When Mn5Fe5C4 (manganese iron carbide) (space group P1, #1) is calculated with r2SCAN, the plasma frequency is 2.20 eV, the rms Fermi velocity is 2.05 ×10⁵ m/s, the resistivity times mean free path is 22.8 ×10⁻¹⁶ Ω m², the lowest plasma frequency is 2.07 eV, the highest plasma frequency is 2.33 eV and the resistivity times mean free path along best axis is 20.9 ×10⁻¹⁶ Ω m².

We ran r2SCAN+rVV10 on PbS (100) grown on Rb2HgO2 (001) and found that its work of separation is 0.440 J/m², its shortest distance across is 3.09 Å and its interface dipole is 2.10 eV.

We ran r2SCAN shifted to the HSE06 gap on CaTiF6 (calcium fluorotitanate) (space group R-3, #148) and found that its onset of direct absorption at 1 per μm is 7.27 eV, its computed onset above band gap is 0.08 eV, its onset of direct absorption at 10 per μm is 7.59 eV, its direct absorption at 589 nm is 0.00 per μm and its efficiency of an ideal solar cell 0.5 μm thick by direct absorption is 0.0 %.

When Pt7Ni3 intermetallic (space group C2/m, #12) (no spin) is calculated with BEEF-vdW (remark: doubtful: it includes the strain energy of another functional's geometry), the energy relative to the ferromagnetic start is 68.95 meV per Ni atom.

We ran r2SCAN+U on SrFe3P3O12 (space group Imma, #74) (at 600 K) and found that its median free path (heat carriers) is 12 nm, its median speed (heat carriers) is 3.2 km/s and its median lifetime (heat carriers) is 3.1 ps.

We ran HSE06 on Pt in place of Pd at the interface of Pd(001) on GaAs(001) (1.56×10¹⁴ per cm²) (remark: this method puts another site lower; an idealized interface; the same calculation in r2SCAN failed its lab check on Si and Ge) and found that its energy relative to the main interface site (in place of Pd, in the first atomic layer of Pd) is 0.00 eV, its energy relative to the main interface site (in place of Pd, in the second atomic layer of Pd) is -0.06 eV and its energy relative to the main interface site (in place of Pd, in the interior of Pd) is -0.13 eV.

When Na2PbUF8 (sodium lead uranium fluoride) (space group Pmmm, #47) is calculated with r2SCAN+U shifted to the HSE06 gap, the onset of direct absorption at 1 per μm is 4.81 eV, the computed onset above band gap is 1.21 eV, the onset of direct absorption at 10 per μm is 7.22 eV, the direct absorption at 589 nm is 0.00 per μm and the efficiency of an ideal solar cell 0.5 μm thick by direct absorption is 0.0 %.

When a neutral Sc antisite on the Y site (site 3 of 3) in Y3Sc2GaN6 (yttrium scandium gallium nitride) (space group Cm, #8) (36-atom cell, from the pure elements) is calculated with PET-OMAD-S (machine-learned potential), the formation energy is -0.36 eV.

When Ti3HfCN2 (space group P1, #1) is calculated with r2SCAN, the lattice constant a is 5.880 Å, the lattice constant b is 5.940 Å, the lattice constant c is 6.093 Å, the density is 7.356 g/cm³, the mean distance to the nearest neighbour is 2.098 Å and the shortest distance from C to its first shell of neighbours is 2.081 Å.

When CuCoGaO4 (copper cobalt gallium oxide) (space group Imma, #74) is calculated with r2SCAN+U, the energy above hull is 61 meV/atom and the density is 5.93 g/cm³.

We ran r2SCAN on LaGa6 intermetallic (space group P4/nbm, #125) and found that its formation energy is -0.41 eV per atom.

We ran DD-RSH-CAM on GeSi5 (space group P-6m2, #187) and found that its computed widest gap near the Fermi level is 0.836 eV and its computed gap between filled and empty levels is 0.836 eV.

We ran r2SCAN on VWMo6 intermetallic (space group P4/mmm, #123) and found that its superconducting temperature at other mu star (0.10) is 0.16 K and its superconducting temperature at other mu star (0.16) is 0.00 K.

We ran PBEsol on SrAg2GaGe (space group I4mm) and found that its lowest optical phonon at the zone centre (negative if imaginary) is 50.20 cm⁻¹.

We ran r2SCAN on MgThN2 (space group Pnma) and found that its computed least direct gap with spin-orbit coupling is 0.84 eV.

When Sr2LaGa11O20 (space group Cm) is calculated with r2SCAN, the electrons per atom (filled shells, La 5d) is 1.0, the band centre from the valence band top (filled shells, La 5d) is -2.44 eV, the electrons per atom (filled shells, La 4f) is 0.2, the band centre from the valence band top (filled shells, La 4f) is -1.66 eV, the electrons per atom (filled shells, Ga 4s) is 0.5 and the band centre from the valence band top (filled shells, Ga 4s) is -5.37 eV.

When spinel zinc gallium oxide (space group Fd-3m, #227) is calculated with AM05, the computed smallest direct gap is 2.757 eV.

When a random solid solution of PtCu0.75Fe2.25 (space group Pm-3m, #221) is calculated with r2SCAN, the volume is 13.0 Å³ per atom.

We ran r2SCAN on BaAg2 intermetallic (space group I4_1/amd, #141) and found that its interband ε2 (0.5 eV) is 38, its interband ε2 (0.75 eV) is 32, its interband ε2 (1 eV) is 21, its interband ε2 (1.25 eV) is 20, its interband ε2 (1.5 eV) is 22 and its interband ε2 (2 eV) is 13.

When a Nb substitutional on Mo in ordered W0.5Mo0.5S2 (space group Amm2, #38) (in the growth that favours it most) is calculated with r2SCAN+rVV10 with HSE06 band edges, the formation energy with Fermi level at valence band top (charge 0) is 0.28 eV and the formation energy with Fermi level at valence band top (charge -1) is 0.38 eV.

When BaCuRuF7 (space group Cc) is calculated with r2SCAN, the energy above hull is 39 meV/atom, the cohesive energy is 4.42 eV/atom and the density is 5.40 g/cm³.

When FeCoSb4 (space group P2/m) is calculated with r2SCAN, the resistivity times mean free path along worst axis is 167 ×10⁻¹⁶ Ω m² and the spin polarisation of current is -9 %.

We ran r2SCAN on KCu2VSe4 (potassium copper vanadium selenide) (space group Ama2, #40) and found that its static dielectric constant is 12.6.

When the interface of Ge0.9375Sn0.0625 with In0.125Ga0.875As on Ge(110) is calculated with HSE06+SOC, the hole barrier from the first layer into the second is 0.640 eV, the computed first layer's gap is 0.482 eV and the computed second layer's gap is 1.110 eV.

When CoBr2·4H2O (space group P2_1/c, #14) is calculated with r2SCAN+U+rVV10, the Curie Weiss temperature is -2.5 K.

We ran PET-OMat-S (machine-learned potential) on Ca2NiCuSn4 intermetallic (space group Amm2, #38) and found that its formation energy is -0.41 eV per atom.

We ran r2SCAN on In15Bi intermetallic (space group P-6m2, #187) and found that its density is 7.44 g/cm³.

When a F substitutional on S in ordered Hg0.75Cd0.25S (space group I-42m, #121) is calculated with r2SCAN+rVV10 with HSE06 band edges, the transition level above valence band (+1/0) is 0.82 eV and the transition level below conduction band (+1/0) is 0.00 eV.

When a bilayer with LaOBr on top of HfSe2 is calculated with r2SCAN+rVV10 with HSE06 band edges, the electron barrier from the lower sheet into the upper is 2.39 eV.

We ran r2SCAN+SOC on free carriers (electrons) in FeSi-type AlPd (remark: The undoped crystal's own electrons and holes change the coefficient by 10 μV/K or more up to 10²¹ per cm³ at 300 K, up to 10²¹ at 600 K and up to 10²¹ at 900 K, and the second set's often at heavier doping and lower temperature too. Those values, of which some even have their sign reversed, hang on the overlap, and on giving electrons and holes the same relaxation time. HSE06 gives these bands no gap) and found that its Seebeck coefficient at 900 K (doping 1e+18 per cm³) is 32 μV/K, its Seebeck coefficient at 900 K (doping 1e+19 per cm³) is 32 μV/K, its Seebeck coefficient at 900 K (doping 1e+20 per cm³) is 31 μV/K and its Seebeck coefficient at 900 K (doping 1e+21 per cm³) is 27 μV/K.

When C4H4CoN2O6V2 (space group C2/c, #15) is calculated with r2SCAN+rVV10, the computed band gap is 1.26 eV.

We ran HSE06 on MnSb4O12 (space group P1) and found that its sizes of the largest moments within atomic spheres (Mn) is 2.58 μB.